[DFT (PBE)] NaCuO (I4/mmm), -1.2% biaxial strain in the (001) plane: E_strained − E_unstrained = 2.184 meV per atom
[PET-MAD-S 1.6 (machine-learned potential)] wurtzite ZnO (P63mc), +0.5% biaxial strain in the (0001) plane: E_strained − E_unstrained = 0.410 meV per atom, average in-plane stress (σxx + σyy)/2 (tensile > 0) = 1.109 GPa
[SevenNet-0+D3(BJ) (machine-learned potential)] ScYAl2N4 (P2/m), -3% biaxial strain in the (010) plane: E_strained − E_unstrained = 23.26 meV per atom, average in-plane stress (σxx + σyy)/2 (tensile > 0) = -11.97 GPa
[SevenNet-l3i5 (machine-learned potential)] zinc-blende ZnS, +1.6% biaxial strain in the (001) plane: E_strained − E_unstrained = 2.510 meV per atom, average in-plane stress (σxx + σyy)/2 (tensile > 0) = 1.230 GPa
[DFT-LDA] hexagonal zinc telluride (P63mc), +1.6% uniaxial strain along [0001]: E_strained − E_unstrained = 2.038 meV per atom, uniaxial stress σ (positive in tension) = 1.500 GPa
[DFT (PBEsol)] lithium nitrate (LiNO3) (R-3c), +0.8% biaxial strain in the (0001) plane: E_strained − E_unstrained = 0.157 meV per atom, average in-plane stress (σxx + σyy)/2 (tensile > 0) = 0.971 GPa
[PET-OMAD-S (machine-learned potential)] SrMg2N2 (P-3m1), -0.8% biaxial strain in the (0001) plane: E_strained − E_unstrained = 1.259 meV per atom, average in-plane stress (σxx + σyy)/2 (tensile > 0) = -1.800 GPa
[BLYP] SiGe (P-6m2), -3.6% biaxial strain in the (10-10) plane: E_strained − E_unstrained = 31.52 meV per atom, average in-plane stress (σxx + σyy)/2 (tensile > 0) = -6.340 GPa
[PET-OMat-S (machine-learned potential)] HInO2 (Pmn21), -2.4% biaxial strain in the (001) plane: E_strained − E_unstrained = 8.405 meV per atom, average in-plane stress (σxx + σyy)/2 (tensile > 0) = -5.592 GPa
[SevenNet-0 (machine-learned potential)] antifluorite Li2S (Fm-3m), +1.2% biaxial strain in the (111) plane: E_strained − E_unstrained = 1.103 meV per atom, average in-plane stress (σxx + σyy)/2 (tensile > 0) = 0.928 GPa
[SevenNet-0+D3(BJ) (machine-learned potential)] ordered Sc0.5Al0.5N (R3m), +1% uniaxial strain along [1-100], other dimensions held: E_strained − E_unstrained = 1.031 meV per atom, uniaxial stress σ (positive in tension) = 2.651 GPa
[AM05] AlBN2 (P3m1), -1.2% biaxial strain in the (10-10) plane: E_strained − E_unstrained = 4.348 meV per atom, average in-plane stress (σxx + σyy)/2 (tensile > 0) = -7.134 GPa
[PET-MAD-S 1.6 (machine-learned potential)] TiSiC2 (P-4m2), -0.8% biaxial strain in the (110) plane: E_strained − E_unstrained = 1.116 meV per atom, average in-plane stress (σxx + σyy)/2 (tensile > 0) = -1.909 GPa
[rev-vdW-DF2] graphite (C) (P63/mmc), +1% biaxial strain in the (0001) plane, other dimensions held: E_strained − E_unstrained = 6.072 meV per atom, average in-plane stress (σxx + σyy)/2 (tensile > 0) = 11.94 GPa
[DFT-LDA] MgZnO2 (P4/mmm), +1.6% biaxial strain in the (110) plane: E_strained − E_unstrained = 4.310 meV per atom, average in-plane stress (σxx + σyy)/2 (tensile > 0) = 4.417 GPa
[PET-MAD-S 1.6 (machine-learned potential)] AlB2N2P (I-4m2), -2.4% biaxial strain in the (001) plane: E_strained − E_unstrained = 13.11 meV per atom, average in-plane stress (σxx + σyy)/2 (tensile > 0) = -9.574 GPa
[SevenNet-0 (machine-learned potential)] Ni3AgCu2Bi2 (Pmm2), -2.4% uniaxial strain along [010] (remark: doubtful: it relaxed to a cell whose proportions differ from the given one's by over 8%): E_strained − E_unstrained = 1.120 meV per atom, uniaxial stress σ (positive in tension) = -0.871 GPa
[GFN1-xTB (tight binding)] alpha-elemental tin (Fd-3m), -2.4% uniaxial strain along [110], other dimensions held: E_strained − E_unstrained = 5.775 meV per atom, uniaxial stress σ (positive in tension) = -2.243 GPa
[GFN1-xTB (tight binding)] beta-carborundum, +1.5% uniaxial strain along [111]: E_strained − E_unstrained = 3.200 meV per atom, uniaxial stress σ (positive in tension) = 6.041 GPa
[r2SCAN meta-GGA] SrGaSnH (P3m1), +4.5% uniaxial strain along [0001], other dimensions held: E_strained − E_unstrained = 7.382 meV per atom, uniaxial stress σ (positive in tension) = 2.425 GPa
[vdW-DF] Pb4Sn3Se7 (R-3m), -2% biaxial strain in the (0001) plane: E_strained − E_unstrained = 5.697 meV per atom, average in-plane stress (σxx + σyy)/2 (tensile > 0) = -1.484 GPa
[DFT (PBE)] tetragonal silicon(IV) sulfide, -4.5% biaxial strain in the (001) plane: E_strained − E_unstrained = 7.673 meV per atom, average in-plane stress (σxx + σyy)/2 (tensile > 0) = -1.108 GPa
[PET-OMat-S (machine-learned potential)] V2Te3 (R-3), -1% biaxial strain in the (0001) plane: E_strained − E_unstrained = 1.121 meV per atom, average in-plane stress (σxx + σyy)/2 (tensile > 0) = -0.689 GPa
[PET-OMAD-S (machine-learned potential)] Ti (P6/mmm), -1% uniaxial strain along [1-100]: E_strained − E_unstrained = 0.876 meV per atom, uniaxial stress σ (positive in tension) = -1.650 GPa